Computed values

- hexagonal NaSb₃F₁₀ in P6₃: r2SCAN meta-GGA highest LO frequency of the IR-active modes 600 cm-1
- rhombohedral BaNi₄P₂ in R3̄m: r2SCAN meta-GGA principal EFG component Vzz at the Ba site -15.9 ×10²¹ V/m², barium electric field gradient (EFG) asymmetry parameter 0.00, magnitude of the Ba quadrupole coupling constant 90.6 MHz, highest NQR transition frequency for Ba 45.3 MHz, principal EFG component Vzz at the P site -2.40 ×10²¹ V/m², phosphorus electric field gradient (EFG) asymmetry parameter 0.00
- orthorhombic SrPdCd₂ in Cmcm: r2SCAN meta-GGA superconducting pairing gap 0.040 meV, London penetration depth λL 51 nm, ξ 2200 nm, electronic specific heat coefficient γ including electron-phonon enhancement 7.7 mJ/(K² mol of formula units), spin-summed density of states at the Fermi energy 0.57 per eV per atom, unscreened plasma energy ħω_pl 4.6 eV
- trigonal SrMg₂Sb₂ in P3̄m1: a fit to the RPA's screening (on r²SCAN's bands) screening parameter 1.12 Å⁻¹
- GaN, vacancy-Ca pair (V_Ga–Ca_Ga): r2SCAN meta-GGA (remark: the host may rearrange around Ca_Ga–v_Ga(-1); Ca_Ga–v_Ga can rearrange into a lower defect) metastable double acceptor level (-/2-) above Ev 1.57 eV
- trirutile ZnSb₂O₆(100) with a TiO₂(100) (P4₂/mnm) overlayer: r²SCAN+rVV10 interfacial work of separation 2.80 J m⁻², shortest nearest-neighbour distance across the interface 1.90 Å, interface dipole barrier -0.69 eV
- PdS2O6F2 in P-3: r²SCAN+rVV10 shear modulus of elasticity 15.3 GPa, Young's modulus (Y) 37.6 GPa, ν 0.23, D_calc 3.40 g cm⁻³, bulk modulus 23.1 GPa, universal elastic anisotropy index 1.3
- Mg6AgGa in I4/mmm: r2SCAN meta-GGA Ag 4d orbital occupancy per atom 9.9, normalized first moment of the occupied Ag 4d projected density of states about EF -5.57 eV, Ga 4s orbital occupancy per atom 1.7, normalized first moment of the occupied Ga 4s projected density of states about EF -6.31 eV, Ga 4p orbital occupancy per atom 3.6, normalized first moment of the occupied Ga 4p projected density of states about EF -2.79 eV
- LaNiCuSi in P-6m2, on the lattice of SrNiCuSi: GGA-PBEsol resistivity ρ at 300 K 49 μΩ-cm
- tetragonal GaVO₄ in I4̄: r²SCAN shifted to the HSE06 gap long-wavelength limit of the optical refractive index n∞ 1.70, electronic dielectric constant 2.90, refractive index at a wavelength of 589 nm 1.74, double refraction at long wavelengths 0.006, birefringence value (Δn) at λ = 589 nm 0.008, constringence 25
- tetragonal Ca₂ScAu₂ in P4/mbm: r2SCAN meta-GGA Ca 3d partial density of states at the Fermi level per eV per Ca atom 0.39, Sc 3d partial density of states at the Fermi level per eV per Sc atom 1.41, Au 5d partial density of states at the Fermi level per eV per Au atom 0.051
- Sb2S6O21 in P-1, Mg on Sb's site, site 2i at 0.24 0.08 0.74: r²SCAN+rVV10 with HSE06 band edges (remark: further charges may be stable) acceptor ionization energy (0/-) 1.99 eV, acceptor level (0/-) below Ec 3.99 eV